Simulation summary

Formula	Symmetry	Functional	F_vib(50 K) [meV atom⁻¹]	F_vib(100 K) [meV atom⁻¹]	F_vib(200 K) [meV atom⁻¹]	F_vib(298 K) [meV atom⁻¹]	F_vib(600 K) [meV atom⁻¹]	F_vib(1000 K) [meV atom⁻¹]
magnesium zirconium nitride (MgZrN2)	I4_1/amd	r²SCAN	68	67	60	46	-32	-192
potassium yttrium telluride (KYTe2)	R-3m	r2SCAN+rVV10	19	12	-15	-55	-220	-499
calcium nickel ruthenium oxide (CaNiRuO6)	C2	r2SCAN+U	70	69	60	45	-37	-200
wurtz-stannite Ag2ZnSiS4	-	r²SCAN	39	34	15	-15	-146	-377
ruthenium silicide (Ru5Si3)	Pbam	r²SCAN	42	40	26	3	-109	-317
indium iridium oxide (In6IrO12)	R-3	r²SCAN	62	60	50	31	-61	-239
potassium dimolybdate	P-1	r²SCAN	65	62	48	27	-75	-265
nickel manganese oxide (Ni2Mn3O8)	C2/m	r2SCAN+U	78	77	71	60	-10	-157